Calculated properties

| formula | symmetry | theory | remark | result |
|---|---|---|---|---|
| La2Pt3CuZn4 | P-4m2 | r²SCAN | - | density of states at the Fermi level with spin-orbit coupling 0.52 per eV per atom; SOC-corrected cohesive energy 4.01 eV/atom |
| NdOI | P4/nmm | r2SCAN+D3(BJ) | doubtful: the cell isn't fully relaxed | volume per atom 25 Å3/atom |